Simulation summary

compound	space group	functional	result
AuHoGe	P6$_{3}$mc	r²SCAN	mean Ho Bader volume 16.0 Å3; mean Au Bader volume 25.1 Å3; mean Ge Bader volume 20.4 Å3
MnCs$_{3}$Cl$_{5}$	I4/mcm	r2SCAN+U+rVV10	mean Cs Bader volume 37.5 Å3; mean Mn Bader volume 13.8 Å3; mean Cl Bader volume 35.5 Å3
C$_{8}$H$_{18}$F$_{6}$O$_{6}$P$_{2}$S$_{2}$	R-3m	r2SCAN+rVV10	mean C Bader volume 10.6 Å3; mean H Bader volume 5.5 Å3; mean P Bader volume 8.5 Å3; mean O Bader volume 18.7 Å3; mean S Bader volume 4.8 Å3; mean F Bader volume 14.4 Å3
2H-CuScO2	P63/mmc	r²SCAN	mean Cu Bader volume 16.3 Å3; mean Sc Bader volume 8.4 Å3; mean O Bader volume 13.1 Å3
La3Zn4In7	C2/m	r²SCAN	mean La Bader volume 24.5 Å3; mean Zn Bader volume 19.9 Å3; mean In Bader volume 25.9 Å3
La$_{5}$NaSe$_{8}$	I-4	r2SCAN+rVV10	mean Na Bader volume 9.7 Å3; mean La Bader volume 21.3 Å3; mean Se Bader volume 31.8 Å3
Sc4SbSe2	Cmcm	r²SCAN	mean Sc Bader volume 14.0 Å3; mean Sb Bader volume 40.8 Å3; mean Se Bader volume 29.6 Å3
Mg$_{6}$Ca$_{5}$Sr	Cmmm	r²SCAN	mean Sr Bader volume 24.4 Å3; mean Ca Bader volume 18.6 Å3; mean Mg Bader volume 44.9 Å3
InPt$_{3}$B	R-3m	r²SCAN	mean Pt Bader volume 19.2 Å3; mean In Bader volume 16.4 Å3; mean B Bader volume 6.2 Å3
BaAg2BiF8	Pmn21	r²SCAN	mean Ag Bader volume 18.1 Å3; mean Ba Bader volume 23.5 Å3; mean Bi Bader volume 16.7 Å3; mean F Bader volume 14.4 Å3
AgPt$_{8}$Y$_{3}$	R3m	r²SCAN	mean Y Bader volume 14.4 Å3; mean Pt Bader volume 19.7 Å3; mean Ag Bader volume 18.4 Å3
Nb$_{2}$CuO$_{6}$	P-1	r2SCAN+U	mean Cu Bader volume 10.6 Å3; mean Nb Bader volume 9.5 Å3; mean O Bader volume 13.7 Å3